Simulation summary

Formula & Space group & Method & Result \\
\hline
URuB4 & Cmmm & DFT-r2SCAN & unit cell volume 240.1 Å³; number of atoms in the cell 24 \\
ZnGe2As3 & Cc, #9 & DFT-r2SCAN & volume of the conventional unit cell (24 atoms) 563.5 Å³; volume per atom 23.48 Å³ \\